Computed values

compound, symmetry, case, functional, remark, cleavage energy [J/m^2]
H2P2ZrO6, P-3, "ultrathin sheet, number of layers: 1", r²SCAN+D3(BJ), -, 0.29
Sn3S4Se2, C2/m, "ultrathin sheet, 2-layer slab", PET-MAD-S 1.6+D3(BJ) (machine-learned potential), -, 0.31
CoTeMoO6, P21212, "ultrathin sheet, number of layers: 1", r²SCAN+rVV10, not the ground state, 0.55
Co2NiTe6, P-31m, "sheet, 2 layers", DFT (LDA), -, 0.62